Formula & Symmetry & Method & Remark & Result \\
\hline
Zr₆MnSn₂ & P6̄2m, hexagonal & HSE & - & volume of the conventional unit cell 192.3 Å³; number of atoms in the cell 9 \\
NaV2Te4 & C2/m & GGA-PBEsol & - & unit cell volume 345.8 Å³; number of atoms in the cell 14 \\
Cu2MgSnSe4 & I-42m & r2SCANh & - & unit cell volume (16 atoms) 383.0 Å³ \\
ZrPSe & Immm, orthorhombic & GGA-PBEsol & - & cell volume V 223.7 Å³; number of atoms in the cell 12; volume per atom 18.64 Å³ \\
CdZn₄S₂Te₃ & R3m, rhombohedral & SevenNet-l3i5 (machine-learned potential) & - & cell volume V (hexagonal axes) 811.1 Å³; number of atoms in the cell 30 \\
ScGaO₃ & Cm, monoclinic & r²SCAN & - & volume of the unit cell (Z = 4) 226.3 Å³ \\
Sr₂STe & P4/mmm, tetragonal & PET-OMat-S (machine-learned potential) & - & volume of the conventional unit cell 133.1 Å³; number of formula units Z 1 \\
CoNiGe & P6̄2m, hexagonal & GGA-PBEsol & - & volume of the conventional unit cell 102.2 Å³; number of atoms in the cell 9 \\
Ho₅BTe₄ & C2/m, monoclinic & r²SCAN & - & conventional cell volume 536.8 Å³; number of atoms in the cell 20 \\
LiMnSb & P4/nmm, tetragonal & AM05 & not the ground state & unit cell volume (6 atoms) 126.5 Å³ \\
Sr₂MnO₃ & Immm, orthorhombic & SevenNet-0 (machine-learned potential) & - & unit-cell volume 188.3 Å³; number of formula units Z 2 \\
Re₂Si₃ & I4/mmm, tetragonal & r²SCAN & - & cell volume V (10 atoms) 129.5 Å³ \\